LaCu2Zn2 (space group I4/mmm) by DFT-r2SCAN → reflectance at 450 nm 58 %, reflectance at 550 nm 58 %, reflectance at 633 nm 69 %, reflectance at 650 nm 71 %
Ta5VIr2 (space group P-4m2) by DFT-r2SCAN → reflectance at 450 nm 64 %, reflectance at 550 nm 64 %, reflectance at 633 nm 63 %, reflectance at 650 nm 63 %
Y3Pt4Ga4 (space group Immm) by DFT-r2SCAN → reflectance at 450 nm 47 %, reflectance at 550 nm 49 %, reflectance at 633 nm 58 %, reflectance at 650 nm 59 %
La2Pd6GeB (space group R-3m) by DFT-r2SCAN → reflectance at 450 nm 43 %, reflectance at 550 nm 50 %, reflectance at 633 nm 49 %, reflectance at 650 nm 49 %
Pd12Zn3In (space group P4/mmm) by DFT-r2SCAN → reflectance at 450 nm 59 %, reflectance at 550 nm 63 %, reflectance at 633 nm 63 %, reflectance at 650 nm 63 %
CuHf4S8 (space group F-43m) by DFT-r2SCAN → reflectance at 450 nm 31 %, reflectance at 550 nm 37 %, reflectance at 633 nm 28 %, reflectance at 650 nm 27 %
Mg3Mo2Al18 (space group Fd-3m) by DFT-r2SCAN → reflectance at 450 nm 67 %, reflectance at 550 nm 66 %, reflectance at 633 nm 66 %, reflectance at 650 nm 66 %
Mg4IrAg (space group C2/m) by DFT-r2SCAN → reflectance at 450 nm 56 %, reflectance at 550 nm 54 %, reflectance at 633 nm 58 %, reflectance at 650 nm 59 %
Cu4ZnS4 (space group I-42m) by DFT-r2SCAN → reflectance at 450 nm 18 %, reflectance at 550 nm 11 %, reflectance at 633 nm 1 %, reflectance at 650 nm 1 %
Ba2NiPdIn4 (space group Amm2) by DFT-r2SCAN → reflectance at 450 nm 47 %, reflectance at 550 nm 47 %, reflectance at 633 nm 49 %, reflectance at 650 nm 50 %
Mg2AgGe2 (space group P4/mbm) by DFT-r2SCAN → reflectance at 450 nm 57 %, reflectance at 550 nm 48 %, reflectance at 633 nm 52 %, reflectance at 650 nm 55 %
Au13Zn3 (space group P4mm) by DFT-r2SCAN → reflectance at 450 nm 48 %, reflectance at 550 nm 70 %, reflectance at 633 nm 87 %, reflectance at 650 nm 88 %
Zr2CS (space group R3m) by DFT-r2SCAN → reflectance at 450 nm 34 %, reflectance at 550 nm 40 %, reflectance at 633 nm 45 %, reflectance at 650 nm 46 %
Zr2CrB6 (space group P6/mmm) by DFT-r2SCAN → reflectance at 450 nm 46 %, reflectance at 550 nm 47 %, reflectance at 633 nm 46 %, reflectance at 650 nm 46 %
La2Rh4AlSi3 (space group P-4m2) by DFT-r2SCAN → reflectance at 450 nm 45 %, reflectance at 550 nm 45 %, reflectance at 633 nm 52 %, reflectance at 650 nm 53 %
HfNb2C2 (space group Immm) by DFT-r2SCAN → reflectance at 450 nm 45 %, reflectance at 550 nm 46 %, reflectance at 633 nm 47 %, reflectance at 650 nm 47 %
ScWRu2 (space group P4/mmm) by DFT-r2SCAN → reflectance at 450 nm 53 %, reflectance at 550 nm 59 %, reflectance at 633 nm 60 %, reflectance at 650 nm 60 %
LaYAuGa (space group F-43m) by DFT-r2SCAN → reflectance at 450 nm 57 %, reflectance at 550 nm 57 %, reflectance at 633 nm 51 %, reflectance at 650 nm 51 %
LaNb2Ga4 (space group I4/mmm) by DFT-r2SCAN → reflectance at 450 nm 54 %, reflectance at 550 nm 50 %, reflectance at 633 nm 49 %, reflectance at 650 nm 48 %
NbVNiIr (space group Pmmm) by DFT-r2SCAN → reflectance at 450 nm 59 %, reflectance at 550 nm 61 %, reflectance at 633 nm 63 %, reflectance at 650 nm 63 %
NaHg5 (space group Cmmm) by DFT-r2SCAN → reflectance at 450 nm 65 %, reflectance at 550 nm 53 %, reflectance at 633 nm 50 %, reflectance at 650 nm 50 %
Mo3PtCuN (space group P213) by DFT-r2SCAN → reflectance at 450 nm 61 %, reflectance at 550 nm 65 %, reflectance at 633 nm 65 %, reflectance at 650 nm 65 %
Ta4VRu3 (space group P4/mmm) by DFT-r2SCAN → reflectance at 450 nm 58 %, reflectance at 550 nm 59 %, reflectance at 633 nm 62 %, reflectance at 650 nm 62 %
YPd7Bi2 (space group I4/mmm) by DFT-r2SCAN → reflectance at 450 nm 54 %, reflectance at 550 nm 60 %, reflectance at 633 nm 56 %, reflectance at 650 nm 56 %